DFT results

According to r2SCAN, CaC2O2N2 [R3c] has a spontaneous polarisation of 6.6 μC/cm², a switching barrier upper bound of 19.7 meV/atom, a polar well depth upper bound of 19.7 meV/atom, an ideal switching field upper bound of 68.8 MV/cm and a non-polar reference's energy above the crystal of 19.7 meV/atom.
According to r2SCAN, Zr6O11 [Pmm2, No. 25] has a spontaneous polarisation of 3.7 μC/cm², a switching barrier upper bound of 29.7 meV/atom, a polar well depth upper bound of 29.7 meV/atom, an ideal switching field upper bound of 201 MV/cm and a non-polar reference's energy above the crystal of 29.7 meV/atom.